Calculated properties

| Formula | Space group | System | Functional | Formation energy with Fermi level in mid gap [eV] |
|---|---|---|---|---|
| Be2Ge2As3P | C2 | Dy on Ge's site, in the growth that favours it most | r²SCAN with HSE06 band edges | 2.68 |
| Mg2ZnSe2S | Cmc21 | F on Se's site, in the growth that favours it most | r²SCAN with HSE06 band edges | 1.20 |